Computed values

Compound  Symmetry  Theory  Total magnetic moment [μB/formula unit]
Fe<sub>2</sub>Au<sub>5</sub>As<sub>3</sub>  Fmmm  r²SCAN+rVV10  0.00